First-principles data

With r²SCAN, we obtain for Sc3Zr3TaN8 in No. 166 (remark: metallic, and in good metals electrons carry most of the heat) a B/G of 1.36, a longitudinal sound velocity of 8.20 km/s, a transverse elastic wave velocity vt of 5.00 km/s, a Debye velocity of 5.52 km/s, a Debye characteristic temperature of 713 K and a κ_min of 1.9 W/m·K. Calculations on HfGa4Al in No. 11 with r²SCAN yield an avg. Bader charge (Hf) of 1.16 e, an avg. Bader charge (Ga) of -0.41 e and an avg. Bader charge (Al) of 0.48 e. Calculations on the magnesium self-interstitial in magnesium orthogermanate (Mg2GeO4) in No. 74 with r2SCAN with HSE06 band edges (remark: further charges may be stable) yield an unpaired electron number in the q = +2 state of 0.00 and an unpaired electron number in the q = +1 state of 1. Calculations on Ca4Bi2O in No. 139 with r2SCAN+rVV10 yield a single-axis rms displacement u_rms (Ca, 0 K) of 0.054 Å, a single-axis rms displacement u_rms (Bi, 0 K) of 0.035 Å and a single-axis rms displacement u_rms (O, 0 K) of 0.074 Å. Calculations on Ca4PdCu3 in No. 25 with r²SCAN yield a volumetric mass density of 4.04 g/cm^3, a decomposition energy (negative if stable) of 8 meV atom⁻¹, an atomization energy per atom of 3.29 eV atom⁻¹ and an electronic density of states at the Fermi level N(EF) of 0.38 per eV per atom. Calculations on SrMgSi2P4 in No. 82 with r²SCAN yield a B0 of 61 GPa. With r2SCAN+rVV10, we obtain for Y6ZnSb2 in No. 189 a formation energy of -0.8 eV atom⁻¹. Calculations on silicon-site hafnium in zinc-blende Ge0.5Si0.5 (in the growth that favours it most) with r2SCAN with HSE06 band edges yield a formation energy with the Fermi level at midgap of 4.18 eV. With r²SCAN, we obtain for La5Zr3N8 in No. 166 a 300 K resistivity of 8-nm-wide square nanowires from r2SCAN, corrected for spin-orbit interaction where applicable of 57.5 micro-ohm cm, a τ_Drude (300 K, r2SCAN, SOC-corrected where applicable) of 6.1 fs, a ρph(77 K) from Ziman's formula (r2SCAN, with any SOC correction) of 4.38 micro-ohm cm, a plasma frequency (r2SCAN, with any SOC correction) of 4.57 eV, a phonon-limited TCR at room temperature of 0.404 % per K and a resistivity anisotropy ρ_max/ρ_min (r2SCAN, with any spin-orbit correction) of 1.14. With r²SCAN, we obtain for CoRh in No. 38 (on the lattice of FeCo) (remark: doubtful: it relaxed to a cell whose proportions differ from the given one's by over 8%) a density of states within about 0.2 eV of the Fermi energy of 0.956 states/eV per atom, a spin polarisation in the vicinity of the Fermi level of -19.51 % and a largest on-site spin moment of 2.098 μ_B. Calculations on CaHgCl2 in No. 166 with r2SCAN+rVV10 yield a valence-band hole effective mass within the ab plane of 0.92 m_e. With HSE06 + spin-orbit coupling, we obtain for mobile holes (h⁺) in CuMg2GaS4 in No. 121 a thermoelectric power at room temperature and a carrier density of 1e+18 cm⁻³ of 641 μV/K, a thermoelectric power at room temperature and a carrier density of 1e+19 cm⁻³ of 444 μV/K, a thermoelectric power at room temperature and a carrier density of 1e+20 cm⁻³ of 264 μV/K and a thermoelectric power at room temperature and a carrier density of 1e+21 cm⁻³ of 130 μV/K. With r2SCAN+U, we obtain for Cu2(OH)3Cl in C2/m a formation energy relative to the convex hull of 0.0 meV atom⁻¹ and a volumetric mass density of 3.76 g/cm^3. As measured, Cu2(OH)3Cl (phase not stated) has a density of 3.75 g/cm³ (298 K). With r²SCAN, we obtain for HfRhPdCu in No. 47 an elastic stiffness C11 of 289 GPa, an elastic stiffness C12 of 173 GPa, an elastic stiffness C13 of 150 GPa, an elastic stiffness C22 of 285 GPa, an elastic stiffness C23 of 136 GPa and an elastic stiffness C33 of 276 GPa. With r2SCAN + spin-orbit coupling, we obtain for negative charge carriers (e⁻) in YCu4In in No. 216 (remark: The undoped crystal's own electrons and holes change the coefficient by 10 μV/K or more up to 10²⁰ per cm³ at 300 K, up to 10²⁰ at 600 K and up to 10²⁰ at 900 K, and the second set's often at heavier doping and lower temperature too. Those values, of which some even have their sign reversed, hang on the overlap, and on giving electrons and holes the same relaxation time. r2SCAN can close a real gap. HSE06 gives these bands no gap) a thermoelectric power at room temperature and a carrier density of 1e+18 cm⁻³ of 12 μV/K, a thermoelectric power at room temperature and a carrier density of 1e+19 cm⁻³ of 8 μV/K, a thermoelectric power at room temperature and a carrier density of 1e+20 cm⁻³ of -32 μV/K and a thermoelectric power at room temperature and a carrier density of 1e+21 cm⁻³ of -32 μV/K. With r2SCAN+rVV10, we obtain for Ti3TaC in No. 12 a density of states within about 0.4 eV of the Fermi energy of 0.877 states/eV per atom.